First-principles data

In3Ga4AlP8 (space group Pm) was studied in PET-OMAD-S (machine-learned potential), where its volume of the conventional unit cell (16 atoms) equals 353.3 Å³ and its volume per atom equals 22.08 Å³.
monoclinic CuGaSe3Zn (space group #8) was studied in PET-OMat-S+D3(BJ) (machine-learned potential), where its volume of the conventional unit cell (Z = 2) equals 264.7 Å³ and its volume per atom equals 22.05 Å³.
Within PBE+D4, orthorhombic AlAs4Ga4Sb (space group #44) is found to have a volume of the conventional unit cell of 477.3 Å³ and a number of atoms in the cell of 20.
Within r2SCAN, Mg2Zr7N9 (space group P-3m1) is found to have a volume of the conventional unit cell (Z = 1) of 212.4 Å³.
L12 ScPt3 (space group Pm-3m) was studied in LDA, where its volume of the conventional unit cell (Z = 1) equals 60.21 Å³.
Within PBE, orthorhombic GePt3Si (space group #63) is found to have a volume of the conventional unit cell of 320.9 Å³ and a number of formula units Z of 4.
rhombohedral Pb4Se7Sn3 (space group #166) was studied in vdW-DF, where its volume of the conventional unit cell (hexagonal axes, 42 atoms) equals 1317 Å³.
orthorhombic AsBi2Nb2Ta (space group #44) was studied in r2SCAN, where its volume of the conventional unit cell (24 atoms) equals 509.2 Å³.
Within PBE+U, hexagonal BMnO3Tl (space group #194) is found to have a volume of the conventional unit cell of 154.6 Å³ and a number of formula units Z of 2.
rhombohedral TlBiS2 (thallium bismuth disulfide) (space group #160) was studied in PBEsol, where its volume of the conventional unit cell (hexagonal axes, 12 atoms) equals 317.0 Å³.
orthorhombic Br2OSr2 (space group #65) was studied in PBE, where its volume of the conventional unit cell equals 276.0 Å³ and its number of atoms in the cell equals 10.
farringtonite magnesium orthophosphate (space group #14) was studied in MS2, where its volume of the conventional unit cell (26 atoms) equals 316.2 Å³ and its volume per atom equals 12.16 Å³.
TaSb2 (space group C2/m) was studied in PBEsol, where its volume of the conventional unit cell equals 265.8 Å³ and its number of atoms in the cell equals 12.
Within vdW-DF-C09, CuO (space group P63mc) is found to have a volume of the conventional unit cell (Z = 2) of 44.40 Å³.
Within r2SCAN, cubic TaSe2 (tantalum(IV) selenide) (space group #205) is found to have a volume of the conventional unit cell of 258.3 Å³, a number of atoms in the cell of 12 and a volume per atom of 21.52 Å³.
Within HSE06, tetragonal CCo2NiSc (space group #123) is found to have a volume of the conventional unit cell of 54.34 Å³ and a number of atoms in the cell of 5.
monoclinic Ge8Si7Sn (space group #6) was studied in PBEsol, where its volume of the conventional unit cell equals 352.7 Å³ and its number of formula units Z equals 1.
Within SevenNet-l3i5 (machine-learned potential), tetragonal PdRu (space group #123) is found to have a volume of the conventional unit cell of 29.28 Å³, a number of atoms in the cell of 2 and a volume per atom of 14.64 Å³.
rhombohedral Ge3Ir2Te3 (space group #148) was studied in r2SCAN+rVV10, where its volume of the conventional unit cell (hexagonal axes) equals 1086 Å³ and its number of atoms in the cell equals 48.
Within PBEsol, orthorhombic GeHf2O8Zr (space group #65) is found to have a volume of the conventional unit cell of 280.7 Å³, a number of atoms in the cell of 24 and a volume per atom of 11.69 Å³.
hexagonal AgKTe (space group #194) was studied in WC, where its volume of the conventional unit cell (Z = 2) equals 184.3 Å³.
C15 Cr2Nb was studied in optB88-vdW, where its volume of the conventional unit cell (Z = 8) equals 332.9 Å³.
orthorhombic GeO (germanous oxide) (space group #64) was studied in rev-vdW-DF2, where its volume of the conventional unit cell (16 atoms) equals 240.9 Å³.
Within PET-OMat-S (machine-learned potential), Co3Ni (space group P-6m2) is found to have a volume of the conventional unit cell of 43.13 Å³, a number of atoms in the cell of 4 and a volume per atom of 10.78 Å³.